r2SCAN run on tetragonal Ca2Cu4GaSn3 [P-4m2] finished: electrons per atom (filled shells, Cu 3d) = 9.7, band centre from the Fermi level (filled shells, Cu 3d) = -3.30 eV, electrons per atom (filled shells, Ga 4s) = 1.4, band centre from the Fermi level (filled shells, Ga 4s) = -6.13 eV, electrons per atom (filled shells, Ga 4p) = 2.6, band centre from the Fermi level (filled shells, Ga 4p) = -3.00 eV
r2SCAN+rVV10 run on BaZr4Se8 [R-3m] finished: reflectance (450 nm) = 22 %, reflectance (550 nm) = 37 %, reflectance (633 nm) = 30 %, reflectance (650 nm) = 29 %
PBEsol run on As2CaCo4, film with its surfaces parallel to the (100) planes, about 14 Å thick (on the ordered crystal's own axes) (remark: doubtful) finished: magnetic moment = 0.28 μB per atom
r2SCAN+U run on rhombohedral Br9Cs3Np2 [R-3c] finished: energy above hull = 14 meV/atom, density = 4.76 g/cm³